Fe4 Mn3 Pt1 (space group P4/mmm) was studied in DFT-PBE, where its conventional cell volume (8 atoms) equals 96.67 Å³ and its volume per atom equals 12.08 Å³.
Within MACE-MPA-0 (machine-learned potential), RuCoAl2 (space group Fm-3m) is found to have a conventional cell volume (16 atoms) of 201.8 Å³.